DFT results

With r2SCAN+SOC, we obtain for AgCu3Bi3 (I4mm) a volume of 21.4 Å³/atom.